With r2SCAN+rVV10, we obtain for glassy Ge15Te85 (remark: a learned potential made the glass) a harmonic heat capacity (100 K) of 0.173 J/(g K), a harmonic heat capacity (150 K) of 0.191 J/(g K), a harmonic heat capacity (200 K) of 0.198 J/(g K), a harmonic heat capacity (250 K) of 0.202 J/(g K), a harmonic heat capacity (300 K) of 0.204 J/(g K) and a harmonic heat capacity (400 K) of 0.206 J/(g K).
Calculations on glassy (In2O3)0.518(Ga2O3)0.3(ZnO)0.182 with r2SCAN+rVV10 (remark: a learned potential made the glass) yield a harmonic heat capacity (100 K) of 0.181 J/(g K), a harmonic heat capacity (150 K) of 0.262 J/(g K), a harmonic heat capacity (200 K) of 0.324 J/(g K), a harmonic heat capacity (250 K) of 0.370 J/(g K), a harmonic heat capacity (300 K) of 0.403 J/(g K) and a harmonic heat capacity (400 K) of 0.444 J/(g K).
With r2SCAN+rVV10, we obtain for amorphous B56Si44 oxynitride with 6% N (remark: a learned potential made the glass) a harmonic heat capacity (500 K) of 1.09 J/(g K) and a harmonic heat capacity (600 K) of 1.18 J/(g K).
With r2SCAN+rVV10, we obtain for glassy Ge26Si7P14Te53 (remark: a learned potential made the glass) a harmonic heat capacity (100 K) of 0.189 J/(g K), a harmonic heat capacity (150 K) of 0.221 J/(g K), a harmonic heat capacity (200 K) of 0.237 J/(g K), a harmonic heat capacity (250 K) of 0.247 J/(g K), a harmonic heat capacity (300 K) of 0.253 J/(g K) and a harmonic heat capacity (400 K) of 0.259 J/(g K).
Calculations on glassy (SiO2)0.649(Al2O3)0.216(B2O3)0.135 with r2SCAN+rVV10 (remark: a learned potential made the glass) yield a harmonic heat capacity (100 K) of 0.273 J/(g K), a harmonic heat capacity (150 K) of 0.431 J/(g K), a harmonic heat capacity (200 K) of 0.566 J/(g K), a harmonic heat capacity (250 K) of 0.680 J/(g K), a harmonic heat capacity (300 K) of 0.776 J/(g K) and a harmonic heat capacity (400 K) of 0.922 J/(g K).
With r2SCAN+rVV10, we obtain for amorphous Ta50Ti50 oxide (remark: a learned potential made the glass) a harmonic heat capacity (100 K) of 0.156 J/(g K), a harmonic heat capacity (150 K) of 0.239 J/(g K), a harmonic heat capacity (200 K) of 0.305 J/(g K), a harmonic heat capacity (250 K) of 0.356 J/(g K), a harmonic heat capacity (300 K) of 0.394 J/(g K) and a harmonic heat capacity (400 K) of 0.443 J/(g K).
Calculations on glassy Si0.87Zr0.13O0.669N0.887 with r2SCAN+rVV10 (remark: a learned potential made the glass) yield a harmonic heat capacity (100 K) of 0.183 J/(g K), a harmonic heat capacity (150 K) of 0.318 J/(g K), a harmonic heat capacity (200 K) of 0.438 J/(g K), a harmonic heat capacity (250 K) of 0.542 J/(g K), a harmonic heat capacity (300 K) of 0.629 J/(g K) and a harmonic heat capacity (400 K) of 0.758 J/(g K).
With r2SCAN+rVV10, we obtain for amorphous As22Ga20Se36S22 (remark: a learned potential made the glass) a harmonic heat capacity (500 K) of 0.368 J/(g K) and a harmonic heat capacity (600 K) of 0.371 J/(g K).
With r2SCAN+rVV10, we obtain for glassy (SnO2)0.624(GeO2)0.301(In2O3)0.075 (remark: a learned potential made the glass) a harmonic heat capacity (100 K) of 0.167 J/(g K), a harmonic heat capacity (150 K) of 0.248 J/(g K), a harmonic heat capacity (200 K) of 0.312 J/(g K), a harmonic heat capacity (250 K) of 0.361 J/(g K), a harmonic heat capacity (300 K) of 0.398 J/(g K) and a harmonic heat capacity (400 K) of 0.446 J/(g K).
Calculations on glassy As5Te58S37 with r2SCAN+rVV10 (remark: a learned potential made the glass) yield a harmonic heat capacity (100 K) of 0.201 J/(g K), a harmonic heat capacity (150 K) of 0.232 J/(g K), a harmonic heat capacity (200 K) of 0.249 J/(g K), a harmonic heat capacity (250 K) of 0.258 J/(g K), a harmonic heat capacity (300 K) of 0.263 J/(g K) and a harmonic heat capacity (400 K) of 0.269 J/(g K).
Calculations on a-Fe77Zr11B12 with r²SCAN (remark: a learned potential made the glass) yield a harmonic heat capacity (500 K) of 0.440 J/(g K) and a harmonic heat capacity (600 K) of 0.445 J/(g K).
With r2SCAN+rVV10, we obtain for glassy (Y2O3)0.325(ZrO2)0.397(HfO2)0.278 (remark: a learned potential made the glass) a harmonic heat capacity (100 K) of 0.164 J/(g K), a harmonic heat capacity (150 K) of 0.250 J/(g K), a harmonic heat capacity (200 K) of 0.315 J/(g K), a harmonic heat capacity (250 K) of 0.361 J/(g K), a harmonic heat capacity (300 K) of 0.394 J/(g K) and a harmonic heat capacity (400 K) of 0.434 J/(g K).
With r2SCAN+rVV10, we obtain for glassy (Al2O3)0.234(La2O3)0.226(SiO2)0.365(ZrO2)0.175 (remark: a learned potential made the glass) a harmonic heat capacity (100 K) of 0.197 J/(g K), a harmonic heat capacity (150 K) of 0.296 J/(g K), a harmonic heat capacity (200 K) of 0.375 J/(g K), a harmonic heat capacity (250 K) of 0.437 J/(g K), a harmonic heat capacity (300 K) of 0.485 J/(g K) and a harmonic heat capacity (400 K) of 0.552 J/(g K).
With r2SCAN+rVV10, we obtain for glassy Ge5Sb17Te32Se46 (remark: a learned potential made the glass) a harmonic heat capacity (100 K) of 0.192 J/(g K), a harmonic heat capacity (150 K) of 0.217 J/(g K), a harmonic heat capacity (200 K) of 0.228 J/(g K), a harmonic heat capacity (250 K) of 0.234 J/(g K), a harmonic heat capacity (300 K) of 0.238 J/(g K) and a harmonic heat capacity (400 K) of 0.241 J/(g K).
Calculations on a-Co66Ta17Ga6B11 with r²SCAN (remark: a learned potential made the glass) yield a harmonic heat capacity (100 K) of 0.175 J/(g K), a harmonic heat capacity (150 K) of 0.234 J/(g K), a harmonic heat capacity (200 K) of 0.267 J/(g K), a harmonic heat capacity (250 K) of 0.286 J/(g K), a harmonic heat capacity (300 K) of 0.298 J/(g K) and a harmonic heat capacity (400 K) of 0.312 J/(g K).